At the optB86b-vdW level, HgMoTe₂ (mercury molybdenum telluride) (space group P6̄m2, #187) shows a ρ_calc of 8.54 g/cm^3 and a ΔE vs. competing phases of 13 meV/atom.